Formula & Symmetry & Case & Functional & Remark & Result & lab value \\
\hline
MnIn2Zr2S6 (manganese indium zirconium sulfide) & #12 & (10-1) surface plane, top layer 3 S, then MnIn2Zr2, from the bulk band edges & r2SCAN & - & surface ionization energy 4.53 eV & - \\
CsDyMo2O8 (cesium dysprosium molybdenum oxide) & #13 & (100) surface plane, top layer a half-occupied layer of Cs, then O, from the bulk band edges & HSE06 & 4f levels left out & surface ionization energy 5.97 eV & - \\
NiS6F2 & C2/m & (111) surface, ending in F (out of SF) over Ni, F (out of SF) and S, from the bulk band edges & r2SCAN+rVV10 & - & surface ionization energy 6.10 eV & - \\
ZrS2 (zirconium sulfide) & - & atomically thin sheet & r2SCAN & - & ionization potential 6.80 eV & - \\
Na2Tl3Br5 (sodium thallium bromide) & - & (100)-oriented film, about 13 Å thick (on the ordered crystal's own axes), with In for the outermost Tl & PBEsol & - & ionization potential 5.84 eV & - \\
C9H11ClCuN6(100) & #31 & top layer CuC3N2H3Cl, then H, from the bulk band edges & r2SCAN+rVV10 & - & surface ionization energy 6.43 eV & - \\
Li2SnSe3 (lithium tin selenide) & #9 & (11-1) surface plane, top layer 2 Se, then 2 Li, from the bulk band edges & r2SCAN+rVV10 & - & surface ionization energy 6.01 eV & - \\
Mg2SnGeP4 & I-4 & (101) surface, ending in half a plane of P over Mg, from the bulk band edges & HSE06 & - & surface ionization energy 5.87 eV & - \\
ZnBeS2 & P-4m2 & (112) surface & r2SCAN & - & surface ionization energy 6.47 eV & - \\
F8 Ge3(010) & #14 & top layer 2 F, then GeF, from the bulk band edges & HSE06 & - & surface ionization energy 8.95 eV & - \\
Ga1 S4 Sb1(110) & #82 & - & r2SCAN+rVV10 & - & surface ionization energy 5.95 eV & - \\
wurtzite CdSe(11-20) & #186 & top layer CdSe, then CdSe, from the bulk band edges & r2SCAN+rVV10 & - & surface ionization energy 5.95 eV & CdSe (wurtzite, P63mc): surface ionisation energy = 6.62 eV (photothreshold) \\
K2ZnCl4 (potassium zinc chloride) & #33 & (110) surface plane, top layer 2 Cl, then K, from the bulk band edges & r2SCAN+rVV10 & - & surface ionization energy 6.70 eV & - \\
stannite Cu2HgSiTe4(110) & - & top layer Te, then 2 Cu, from the bulk band edges & r2SCAN+rVV10 & - & surface ionization energy 5.20 eV & - \\
CaNb2O6 (calcium niobium oxide) & #12 & (010) surface plane, 5.7 Å film & PBEsol & - & surface ionization energy 6.53 eV & - \\
F8 Ge2 Hf1(001) & #12 & top layer Ge, then F, from the bulk band edges & r2SCAN+rVV10 & - & surface ionization energy 7.34 eV & - \\